Simulation summary

Calculations on K3Fe2Cl9 (P-3m1) with r2SCAN+U+rVV10 yield an average atomic basin volume of potassium from Bader analysis of 21.2 Å3, an average atomic basin volume of iron from Bader analysis of 9.2 Å3 and an average atomic basin volume of chlorine from Bader analysis of 28.9 Å3. Calculations on Am2O2At (C2/m) with r2SCAN meta-GGA yield an average atomic basin volume of americium from Bader analysis of 21.6 Å3, an average atomic basin volume of oxygen from Bader analysis of 14.1 Å3 and an average atomic basin volume of astatine from Bader analysis of 45.3 Å3. With r2SCAN meta-GGA, we obtain for Ta3 W13 (Amm2, orthorhombic) an average atomic basin volume of tantalum from Bader analysis of 14.3 Å3 and an average atomic basin volume of tungsten from Bader analysis of 16.6 Å3. With r2SCAN meta-GGA, we obtain for Ir1 Li1 Lu2 O6 (P2₁/c, monoclinic) an average atomic basin volume of lithium from Bader analysis of 2.8 Å3, an average atomic basin volume of lutetium from Bader analysis of 11.5 Å3, an average atomic basin volume of iridium from Bader analysis of 10.9 Å3 and an average atomic basin volume of oxygen from Bader analysis of 12.1 Å3. Calculations on Mo2 Ni1 (I4/mmm, tetragonal) with r2SCAN meta-GGA yield an average atomic basin volume of molybdenum from Bader analysis of 14.8 Å3 and an average atomic basin volume of nickel from Bader analysis of 12.1 Å3. Calculations on Co1 Fe2 N1 Pd1 (P4/mmm, tetragonal) with r2SCAN meta-GGA yield an average atomic basin volume of iron from Bader analysis of 9.9 Å3, an average atomic basin volume of cobalt from Bader analysis of 10.3 Å3, an average atomic basin volume of palladium from Bader analysis of 17.6 Å3 and an average atomic basin volume of nitrogen from Bader analysis of 8.5 Å3. Calculations on Eu1 P1 Rb1 S4 (P2₁/m, monoclinic) with r2SCAN+rVV10 yield an average atomic basin volume of rubidium from Bader analysis of 27.9 Å3, an average atomic basin volume of europium from Bader analysis of 19.9 Å3, an average atomic basin volume of phosphorus from Bader analysis of 9.9 Å3 and an average atomic basin volume of sulfur from Bader analysis of 30.8 Å3. With r2SCAN meta-GGA, we obtain for SrMgF₄ (strontium magnesium fluoride) (P2₁/c, monoclinic) an average atomic basin volume of strontium from Bader analysis of 16.6 Å3, an average atomic basin volume of magnesium from Bader analysis of 4.5 Å3 and an average atomic basin volume of fluorine from Bader analysis of 14.9 Å3. Calculations on Al2 Cu4 Hf1 Ti1 (P4/mmm, tetragonal) with r2SCAN meta-GGA yield an average atomic basin volume of hafnium from Bader analysis of 13.6 Å3, an average atomic basin volume of titanium from Bader analysis of 10.2 Å3, an average atomic basin volume of copper from Bader analysis of 17.1 Å3 and an average atomic basin volume of aluminum from Bader analysis of 9.8 Å3. With r2SCAN meta-GGA, we obtain for AcOF (actinium oxyfluoride) (R-3m, rhombohedral) an average atomic basin volume of actinium from Bader analysis of 21.8 Å3, an average atomic basin volume of oxygen from Bader analysis of 16.6 Å3 and an average atomic basin volume of fluorine from Bader analysis of 14.8 Å3. Calculations on VFe3As4 (Pm) with r2SCAN meta-GGA yield an average atomic basin volume of vanadium from Bader analysis of 10.1 Å3, an average atomic basin volume of iron from Bader analysis of 11.0 Å3 and an average atomic basin volume of arsenic from Bader analysis of 18.6 Å3. Calculations on C₁₀H₈N₂ (P2₁/c, monoclinic) with r2SCAN+rVV10 yield an average atomic basin volume of carbon from Bader analysis of 11.4 Å3, an average atomic basin volume of hydrogen from Bader analysis of 6.6 Å3 and an average atomic basin volume of nitrogen from Bader analysis of 16.9 Å3.